Cd3S2Se in #160 was studied in r2SCAN meta-GGA, where its frequency of the lowest Γ-point optical mode (negative values denote imaginary frequencies) equals 22.84 cm-1, its isotropic average of the lattice thermal conductivity tensor at 300 K equals 6.841 W/(m·K), its κ_L perpendicular to c at 300 K equals 7.390 W/(m·K), its lattice thermal conductivity parallel to c (300 K) equals 5.744 W/(m·K) and its isotropic average of the lattice thermal conductivity tensor at 300 K in the absence of isotopic disorder equals 7.032 W/(m·K). Within GGA-PBEsol, InGa2Al3Sb6 in #156 (at 1 GPa) is found to have a frequency of the lowest Γ-point optical mode (negative values denote imaginary frequencies) of 26.02 cm-1. Within r²SCAN+rVV10, SnSTe in #187 is found to have a frequency of the lowest Γ-point optical mode (negative values denote imaginary frequencies) of -89.39 cm-1. Ti5VAl2C4 in P3m1 was studied in SevenNet-l3i5 (machine-learned potential), where its frequency of the lowest Γ-point optical mode (negative values denote imaginary frequencies) equals 53.88 cm-1. Within GGA-PBEsol, Na4OBrI in #107 is found to have a frequency of the lowest Γ-point optical mode (negative values denote imaginary frequencies) of 57.00 cm-1, a relative permittivity ε_r (electronic contribution, averaged over directions) of 3.311, a zero-frequency electronic refractive index (directional average) of 1.820 and a signed birefringence (n_ε − n_ω) of -0.007. MgIr2Sn2 in #164 (-0.75% biaxial strain in the (11-20) plane) was studied in GGA-PBEsol, where its frequency of the lowest Γ-point optical mode (negative values denote imaginary frequencies) equals 74.99 cm-1. Ni4Au in #166 (at 6 GPa) was studied in GGA-PBEsol, where its frequency of the lowest Γ-point optical mode (negative values denote imaginary frequencies) equals 61.87 cm-1. LuLaC2 in #166 was studied in GGA-PBEsol, where its frequency of the lowest Γ-point optical mode (negative values denote imaginary frequencies) equals 99.43 cm-1.